DFT results

formula & space group & functional & result \\
\hline
hexagonal Eu(OH)Cl & P6₃mc, #186 & r²SCAN & electric field gradient (EFG) V_zz at europium nuclei 15.1 ×10²¹ V/m²; asymmetry parameter η of the Eu EFG tensor 0.00; size of the Eu NMR quadrupolar coupling C_Q 330 MHz; highest NQR transition frequency for Eu 99.1 MHz; electric field gradient (EFG) V_zz at oxygen nuclei 12.2 ×10²¹ V/m²; asymmetry parameter η of the O EFG tensor 0.00 \\
LaPdSn2 & P21/m & r²SCAN & electric field gradient (EFG) V_zz at lanthanum nuclei 5.00 ×10²¹ V/m²; asymmetry parameter η of the La EFG tensor 0.38; size of the La NMR quadrupolar coupling C_Q 24.9 MHz; highest NQR transition frequency for La 5.25 MHz; electric field gradient (EFG) V_zz at palladium nuclei -1.54 ×10²¹ V/m²; asymmetry parameter η of the Pd EFG tensor 0.09 \\